Computed values

| compound | symmetry | system | functional | result | experimental value |
|---|---|---|---|---|---|
| Y2CuIn | Fm-3m | - | DFT (r2SCAN) | energy above the convex hull 78 meV per atom; E_coh 4.02 eV/atom; density of states at the Fermi energy 0.61 per eV per atom; bare linear specific-heat coefficient γb 5.76 mJ/(mol K²); crystallographic density Dx 6.13 g/cm^3 | - |
| InLa5S8 | I-4 | - | DFT (r2SCAN) | constant-volume heat capacity (Cv, 50 K) 115 J/(mol K); constant-volume heat capacity (Cv, 100 K) 230 J/(mol K); constant-volume heat capacity (Cv, 200 K) 309 J/(mol K); constant-volume heat capacity (Cv, 298 K) 330 J/(mol K); constant-volume heat capacity (Cv, 600 K) 344 J/(mol K); constant-volume heat capacity (Cv, 1000 K) 347 J/(mol K) | - |
| ScNb2Zn6 | P6/mmm | - | PBEsol+DMFT | Sommerfeld coefficient 17.118 mJ/(mol K²) | - |
| CuRh2V | Fm-3m | - | DFT (r2SCAN) | energy above the convex hull 6 meV per atom; E_coh 5.19 eV/atom; density of states at the Fermi energy 0.25 per eV per atom; bare linear specific-heat coefficient γb 2.36 mJ/(mol K²); crystallographic density Dx 10.26 g/cm^3 | - |
| TaRuRh2 | P4/mmm | - | DFT (r2SCAN) | energy above the convex hull 19 meV per atom; E_coh 6.79 eV/atom; density of states at the Fermi energy 0.75 per eV per atom; bare linear specific-heat coefficient γb 7.08 mJ/(mol K²); crystallographic density Dx 14.03 g/cm^3; energy of formation including the spin-orbit interaction -0.503 eV/atom | - |
| RhMnTiHf | P4mm | - | DFT (r2SCAN) | energy above the convex hull 31 meV per atom; E_coh 5.46 eV/atom; density of states at the Fermi energy 0.19 per eV per atom; bare linear specific-heat coefficient γb 1.76 mJ/(mol K²); crystallographic density Dx 10.61 g/cm^3; energy of formation including the spin-orbit interaction -0.540 eV/atom | - |
| Ti6N6TeS2 | P-31m | on the lattice of Zr6N6TeS2 | PBEsol+DMFT | Sommerfeld coefficient 5.70 mJ/(mol K²) | - |
| SnPt8Sr3 | R3m | - | DFT (r2SCAN) | energy above the convex hull 55 meV per atom; E_coh 5.29 eV/atom; density of states at the Fermi energy 0.54 per eV per atom; bare linear specific-heat coefficient γb 15.4 mJ/(mol K²); crystallographic density Dx 13.75 g/cm^3; energy of formation including the spin-orbit interaction -0.745 eV/atom | - |
| CoRh2Mo3 | P-6m2 | - | PBEsol+DMFT | Sommerfeld coefficient 21.564 mJ/(mol K²) | - |
| BiYb2BaNa3Sb2 | Amm2 | - | r²SCAN+rVV10 | energy above the convex hull 56 meV per atom; E_coh 2.92 eV/atom; density of states at the Fermi energy 0.26 per eV per atom; bare linear specific-heat coefficient γb 5.49 mJ/(mol K²); crystallographic density Dx 6.11 g/cm^3; energy of formation including the spin-orbit interaction -0.868 eV/atom | - |
| PtRhCo8 | P4/m | 1 + 1 superlattice | PBEsol+DMFT | Sommerfeld coefficient 121.1 mJ/(mol K²) | - |
| BiAgLa2S5 | Pnma | - | DFT (r2SCAN) | constant-volume heat capacity (Cv, 50 K) 79.2 J/(mol K); constant-volume heat capacity (Cv, 100 K) 147.6 J/(mol K); constant-volume heat capacity (Cv, 200 K) 198.0 J/(mol K); constant-volume heat capacity (Cv, 298 K) 211.5 J/(mol K); constant-volume heat capacity (Cv, 600 K) 221.4 J/(mol K); constant-volume heat capacity (Cv, 1000 K) 223.2 J/(mol K) | - |
| HfZrIrNi | F-43m | - | PBEsol+DMFT | Sommerfeld coefficient 8.124 mJ/(mol K²) | - |
| InFeSc4 | C2/c | - | DFT (r2SCAN) | energy above the convex hull 100 meV per atom; E_coh 4.06 eV/atom; density of states at the Fermi energy 0.86 per eV per atom; bare linear specific-heat coefficient γb 12.18 mJ/(mol K²); crystallographic density Dx 4.35 g/cm^3 | - |
| In2CoZr6 | P-62m | - | PBEsol+DMFT | Sommerfeld coefficient 34.578 mJ/(mol K²) | - |
| Cu5Pd6Co | Immm | - | DFT (r2SCAN) | energy above the convex hull 0.0 meV per atom; E_coh 4.17 eV/atom; density of states at the Fermi energy 0.52 per eV per atom; bare linear specific-heat coefficient γb 14.8 mJ/(mol K²); crystallographic density Dx 10.58 g/cm^3 | - |
| CdCsAs | P4/nmm | - | r²SCAN+rVV10, harmonic | upper edge divided by lower edge of the lowest-frequency gap in the r2SCAN phonon spectrum (set to 1 without a gap) 1.22; zero-point energy (ZPE) calculated with r2SCAN 17.5 meV per atom; S_vib(298 K, r2SCAN) 142.2 J/(mol K) | - |
| Sn3In6Ag | P21/m | - | DFT (r2SCAN) | E_coh 2.65 eV/atom; density of states at the Fermi energy 0.40 per eV per atom; bare linear specific-heat coefficient γb 9.4 mJ/(mol K²); crystallographic density Dx 7.24 g/cm^3; energy of formation including the spin-orbit interaction 0.050 eV/atom | - |
| Ni4HfCaSi4 | P4/mmm | - | DFT (r2SCAN) | energy above the convex hull 15 meV per atom; E_coh 5.27 eV/atom; density of states at the Fermi energy 0.51 per eV per atom; bare linear specific-heat coefficient γb 12.0 mJ/(mol K²); crystallographic density Dx 6.62 g/cm^3; energy of formation including the spin-orbit interaction -0.698 eV/atom | - |
| WFe2B | Cmcm | - | DFT (r2SCAN) | energy above the convex hull 61 meV per atom; E_coh 6.05 eV/atom; density of states at the Fermi energy 0.42 per eV per atom; bare linear specific-heat coefficient γb 3.96 mJ/(mol K²); crystallographic density Dx 11.96 g/cm^3; energy of formation including the spin-orbit interaction -0.166 eV/atom | - |
| Mo (molybdenum) | - | - | PBEsol+DMFT | Sommerfeld coefficient 1.524 mJ/(mol K²) | Sommerfeld coefficient 1.83 mJ/(mol K²) (natural isotopic composition) |
| Ta9Rh2S6 | P-62m | - | DFT (r2SCAN) | energy above the convex hull 42 meV per atom; E_coh 6.73 eV/atom; density of states at the Fermi energy 0.38 per eV per atom; bare linear specific-heat coefficient γb 15.3 mJ/(mol K²); crystallographic density Dx 10.67 g/cm^3; energy of formation including the spin-orbit interaction -0.833 eV/atom | - |
| Sc2Pt2Al | C2/c | - | DFT (r2SCAN) | energy above the convex hull 81 meV per atom; E_coh 5.79 eV/atom; density of states at the Fermi energy 0.57 per eV per atom; bare linear specific-heat coefficient γb 6.75 mJ/(mol K²); crystallographic density Dx 9.22 g/cm^3; energy of formation including the spin-orbit interaction -1.178 eV/atom | - |
| Pd5LaAs2 | Immm | - | DFT (r2SCAN) | energy above the convex hull 34 meV per atom; E_coh 4.48 eV/atom; density of states at the Fermi energy 0.56 per eV per atom; bare linear specific-heat coefficient γb 10.64 mJ/(mol K²); crystallographic density Dx 9.47 g/cm^3 | - |